With DFT-PBEsol, we obtain for BiIn4Sb3 [I4mm] (at 0.5 GPa) (remark: doubtful: it relaxed to a cell whose proportions differ from the given one's by over 8%; without LO-TO splitting) a highest optical phonon frequency at Γ of 142 1/cm.
Calculations on a H interstitial in magnesium cyanamide [R-3m] with hybrid DFT (HSE06) yield a (+/-) CTL above the VBM of 2.57 eV and a (+/-) CTL below the CBM of 2.52 eV.
Calculations on Pd3Te [I-4] with DFT (r2SCAN) yield a density of states at the Fermi level of 0.35 per eV per atom.
Calculations on SnCo5As2 [Immm] with DFT (r2SCAN) yield a near-Fermi-level density of states (DOS, window half-width ≈ 0.2 eV) of 0.592 states/eV per atom, a spin polarization around the Fermi energy of -10.89 % and a largest single-site spin moment (m_max) of 1.411 Bohr magnetons.
Calculations on CoMgKCl5 [C2/c] with r2SCAN+U+rVV10 yield a hole effective mass along b of 14 mₑ, an effective hole mass along a direction 7° from the a axis of 16 mₑ and an effective mass of holes at 7° to the ab-plane normal of 21 mₑ.
With DFT (r2SCAN), we obtain for InRu2Sc [Fm-3m] an unscreened Drude plasma frequency ħω_p of 4.99 eV, a lowest plasmon energy ħω_pl of 8.62 eV, a solar absorptance of an opaque sample of 41 %, a visible light transmittance of a 10 nm film of 39 % and an average interband ε₂ between 800 and 2500 nm of 36.
Calculations on YZr3F15 [P-1] with hybrid DFT (HSE06) yield a bandgap calculated with spin–orbit coupling (SOC) of 8.11 eV.
Calculations on RhNi6Co2 [C2/m] with DFT (r2SCAN) yield a magnetic moment per atom of 1.03 Bohr magnetons per atom.